{"formula": "MoMgSr2N4", "sg": "No. 62", "xc": "DFT (PBEsol)", "formation energy [eV/atom]": -1.00}
{"formula": "Ir7Sc4Si6", "sg": "No. 229", "xc": "DFT (PBEsol)", "formation energy [eV/atom]": -1.10}
{"formula": "cesium magnesium bromide", "sg": "No. 221", "xc": "r2SCAN meta-GGA", "formation energy [eV/atom]": -1.86}
{"formula": "Be2CuPt", "sg": "No. 225", "xc": "DFT (PBEsol)", "formation energy [eV/atom]": -0.48}
{"formula": "IrReTi2", "sg": "No. 225", "xc": "r2SCAN meta-GGA", "formation energy [eV/atom]": -0.84}
{"formula": "InTi2", "sg": "No. 164", "xc": "r2SCAN meta-GGA", "formation energy [eV/atom]": -0.22}
{"formula": "purple plague (AuAl2)", "measured": "formation enthalpy = -0.437 eV/atom (298 K)", "xc": "DFT (PBEsol)", "formation energy [eV/atom]": -0.46}
{"formula": "Na2TlAgF6", "sg": "R3", "xc": "HSE06 hybrid DFT", "formation energy [eV/atom]": -2.13}